[r2SCAN with the RPA's correction] fluorite-type platinum dialuminide (Fm-3m, #225), neutral Al vacancy (V_Al): vacancy formation energy for the most electropositive element with RPA correction = 2.53 eV